{"compound": "YNi4In6", "space_group": "#121", "method": "r2SCAN", "unscreened plasma energy of free electrons [eV]": 2.42, "least unscreened plasma energy over polarisations [eV]": 2.26, "lowest plasmon [eV]": 12.22, "sunlight absorbed by an opaque piece [%]": 44, "daylight through a 10 nm film [%]": 15, "width of hyperbolic range [eV]": 0.00}
{"compound": "NbNi2Zn", "space_group": "#225", "method": "r2SCAN", "unscreened plasma energy of free electrons [eV]": 4.10, "lowest plasmon [eV]": 15.51, "sunlight absorbed by an opaque piece [%]": 45, "daylight through a 10 nm film [%]": 17, "mean interband ε2 from 800 to 2500 nm": 28}
{"compound": "V5Ru6Ir", "space_group": "#71", "method": "r2SCAN", "unscreened plasma energy of free electrons [eV]": 3.23, "least unscreened plasma energy over polarisations [eV]": 2.55, "lowest plasmon [eV]": 10.96, "sunlight absorbed by an opaque piece [%]": 34, "daylight through a 10 nm film [%]": 7, "width of hyperbolic range [eV]": 0.00}
{"compound": "MgTaIr2", "space_group": "#47", "method": "r2SCAN", "unscreened plasma energy of free electrons [eV]": 5.62, "least unscreened plasma energy over polarisations [eV]": 2.51, "lowest plasmon [eV]": 21.66, "sunlight absorbed by an opaque piece [%]": 43, "daylight through a 10 nm film [%]": 22, "width of hyperbolic range [eV]": 0.55}
{"compound": "AgAu5", "space_group": "#38", "method": "r2SCAN", "unscreened plasma energy of free electrons [eV]": 8.28, "least unscreened plasma energy over polarisations [eV]": 7.90, "lowest plasmon [eV]": 22.35, "plasmonic quality −ε1/ε2 at 633 nm": 3.5, "sunlight absorbed by an opaque piece [%]": 20, "daylight through a 10 nm film [%]": 53}
{"compound": "Ca4Cu2Au5", "space_group": "#10", "method": "r2SCAN", "unscreened plasma energy of free electrons [eV]": 4.42, "least unscreened plasma energy over polarisations [eV]": 4.08, "lowest plasmon [eV]": 9.27, "plasmonic quality −ε1/ε2 at 633 nm": 0.58, "sunlight absorbed by an opaque piece [%]": 37, "daylight through a 10 nm film [%]": 38}
{"compound": "Mo2Rh4Pt3", "space_group": "#12", "method": "r2SCAN", "unscreened plasma energy of free electrons [eV]": 4.31, "least unscreened plasma energy over polarisations [eV]": 3.41, "plasmonic quality −ε1/ε2 at 633 nm": 0.39, "sunlight absorbed by an opaque piece [%]": 26, "daylight through a 10 nm film [%]": 9, "width of hyperbolic range [eV]": 0.00}
{"compound": "Cu8Sb", "space_group": "I4/mmm", "method": "r2SCAN", "unscreened plasma energy of free electrons [eV]": 7.06, "least unscreened plasma energy over polarisations [eV]": 6.95, "lowest plasmon [eV]": 13.31, "plasmonic quality −ε1/ε2 at 633 nm": 1.3, "sunlight absorbed by an opaque piece [%]": 24, "daylight through a 10 nm film [%]": 36}